Simulation summary

Task: estimate the r²SCAN+rVV10 result for HgGaBSe4 [No. 82].
Answer: volume of the conventional unit cell (14 atoms) 311.5 Å³

Q: What does revTPSS give for cobalt diphosphide (CoP2) [No. 14]?
A: The cell volume V (12 atoms) is 152.0 Å³ and the volume per atom is 12.67 Å³.

Task: estimate the r²SCAN result for SeO2 [Ama2].
Answer: cell volume V 177.0 Å³ and number of atoms in the cell 12

Q: What does GGA-PBE give for Pb2SbVO6 [No. 38]?
A: The unit cell volume is 388.0 Å³ and the number of atoms in the cell is 20.

Q: What does r²SCAN give for NaBiTeO6 [No. 149]?
A: The unit-cell volume is 127.8 Å³ and the number of atoms in the cell is 9.

Q: What does r²SCAN+U give for double perovskite Ba2MnMoO6?
A: The cell volume is 551.6 Å³ and the number of atoms in the cell is 40.

Q: What does r²SCAN give for La15RuO16Se4S8 [No. 25]?
A: The cell volume V is 898.0 Å³ and the number of formula units Z is 1.

Q: What does GGA-PBE give for TlBiF4 [No. 113]?
A: The volume of the conventional unit cell is 271.4 Å³ and the number of formula units Z is 2.